Calculated properties

compound & space group & system & method & remark & result \\
\hline
tetragonal ordered In$_{0.5}$Al$_{0.5}$P & P$\bar{4}$m2, tetragonal & under uniaxial strain of +3% in the [001] direction, other dimensions fixed & GFN1-xTB (tight binding) & - & energy relative to the unstrained structure 5.896 meV atom⁻¹; uniaxial stress (tension positive) 2.624 GPa \\
zinc-blende BeSe & F-43m & +2.4% biaxial strain in the (111) plane & LAK & - & energy relative to the unstrained structure 11.52 meV atom⁻¹; ⟨σ$_∥$⟩ (tension positive) 4.196 GPa \\
zinc-blende CdS & F-43m & +2.25% shear strain between [001] and [110] & SCAN+rVV10 & - & energy relative to the unstrained structure 1.251 meV atom⁻¹; τ 0.695 GPa \\
monoclinic PbO$_2$ & C2/m, monoclinic & uniaxial [010] strain of +2% & PET-OMat-S (machine-learned potential) & - & energy relative to the unstrained structure 2.721 meV atom⁻¹; uniaxial stress (tension positive) 2.834 GPa \\
tetragonal Zr$_2$Ag$_3$ & P4/nmm, tetragonal & biaxially strained by +1% in the (100) plane & PET-MAD-S 1.6 (machine-learned potential) & - & energy relative to the unstrained structure 0.454 meV atom⁻¹; ⟨σ$_∥$⟩ (tension positive) 0.300 GPa \\
hexagonal Be$_3$N$_2$ & P6$_3$/mmc, hexagonal & biaxially strained by +1.2% in the (0001) plane & r2SCAN & - & energy relative to the unstrained structure 3.558 meV atom⁻¹; ⟨σ$_∥$⟩ (tension positive) 6.835 GPa \\
triclinic AgSO$_4$ & P$\bar{1}$, triclinic & biaxially strained by -1.5% in the (010) plane & PET-OMAD-S (machine-learned potential) & - & energy relative to the unstrained structure 0.654 meV atom⁻¹; ⟨σ$_∥$⟩ (tension positive) -0.504 GPa \\
tetragonal Al$_2$BAs$_3$ & I$\bar{4}$m2, tetragonal & +1.5% biaxial strain in (001), no Poisson relaxation & SCAN+rVV10 & - & energy relative to the unstrained structure 5.324 meV atom⁻¹; ⟨σ$_∥$⟩ (tension positive) 2.836 GPa \\
CaSb & P63/mmc & +1.5% biaxial strain in the (0001) plane & LAK & doubtful: the k-mesh, or the interpolation on it, may be too coarse & energy relative to the unstrained structure 4.274 meV atom⁻¹; ⟨σ$_∥$⟩ (tension positive) 1.179 GPa \\
roquesite (CuInS$_2$) & - & biaxially strained by -3% in the (100) plane & AM05 & - & energy relative to the unstrained structure 9.427 meV atom⁻¹; ⟨σ$_∥$⟩ (tension positive) -2.412 GPa \\
tetragonal MgZnSn$_2$As$_4$ & I$\bar{4}$, tetragonal & biaxially strained by +2% in the (100) plane & r2SCAN+D3(BJ)-ATM & - & energy relative to the unstrained structure 5.003 meV atom⁻¹; ⟨σ$_∥$⟩ (tension positive) 1.504 GPa \\
triclinic Sn$_2$Te$_3$ & P1, triclinic & biaxially strained by -0.5% in the (001) plane & PBEsol & - & energy relative to the unstrained structure 0.299 meV atom⁻¹; ⟨σ$_∥$⟩ (tension positive) -0.302 GPa \\
beta-V$_2$O$_5$ & - & biaxially strained by +2.4% in the (001) plane & LDA & - & energy relative to the unstrained structure 11.20 meV atom⁻¹; ⟨σ$_∥$⟩ (tension positive) 6.720 GPa \\
cubic CuBC$_4$N$_4$ & P$\bar{4}$3m, cubic & +2% biaxial strain in (110), no Poisson relaxation & r2SCAN & - & energy relative to the unstrained structure 4.463 meV atom⁻¹; ⟨σ$_∥$⟩ (tension positive) 2.591 GPa \\
monoclinic Cs$_4$AuCuAs$_2$ & C2/m, monoclinic & uniaxial [100] strain of -1.5% & r2SCAN+rVV10 & - & energy relative to the unstrained structure 0.496 meV atom⁻¹; uniaxial stress (tension positive) -0.308 GPa \\
orthorhombic V$_5$Ir & Cmmm, orthorhombic & biaxially strained by +3% in the (100) plane & PET-OMAD-S (machine-learned potential) & - & energy relative to the unstrained structure 18.99 meV atom⁻¹; ⟨σ$_∥$⟩ (tension positive) 7.262 GPa \\
tetragonal Ti$_2$Cu$_3$ & P4/nmm, tetragonal & +3.6% biaxial strain in (001), no Poisson relaxation & EAM (force field) & doubtful: it relaxed to a cell whose proportions differ from the given one's by over 8% & energy relative to the unstrained structure 22.93 meV atom⁻¹; ⟨σ$_∥$⟩ (tension positive) 6.552 GPa \\
tetragonal NiAgGa$_4$ & P4/mmm, tetragonal & uniaxial [001] strain of -3% & PET-OMat-S (machine-learned potential) & - & energy relative to the unstrained structure 2.273 meV atom⁻¹; uniaxial stress (tension positive) -1.398 GPa \\
trigonal MgLaCuP$_2$ & P3m1, trigonal & biaxially strained by -0.8% in the (11$\bar{2}$0) plane & PBEsol & - & energy relative to the unstrained structure 1.322 meV atom⁻¹; ⟨σ$_∥$⟩ (tension positive) -1.339 GPa \\
orthorhombic SrSc$_2$O$_4$ & Ama2, orthorhombic & biaxially strained by +0.5% in the (010) plane & r2SCAN & - & energy relative to the unstrained structure 0.268 meV atom⁻¹; ⟨σ$_∥$⟩ (tension positive) 0.498 GPa \\
wurtzite InAs & - & uniaxial [0001] strain of -0.8% & GFN1-xTB (tight binding) & - & energy relative to the unstrained structure 0.405 meV atom⁻¹; uniaxial stress (tension positive) -0.546 GPa \\
orthorhombic Pt$_3$Au$_6$ZnHg$_2$ & Cmm2, orthorhombic & biaxially strained by -2% in the (100) plane & GAM & doubtful & energy relative to the unstrained structure 4.766 meV atom⁻¹ \\
tetragonal Bi$_2$O$_2$Se & I4/mmm, tetragonal & biaxially strained by +3% in the (110) plane & PBEsol+D3 & - & energy relative to the unstrained structure 16.09 meV atom⁻¹; ⟨σ$_∥$⟩ (tension positive) 4.371 GPa \\
orthorhombic NiGe & - & +2% biaxial strain in (001), no Poisson relaxation & PBEsol & doubtful & energy relative to the unstrained structure 11.23 meV atom⁻¹ \\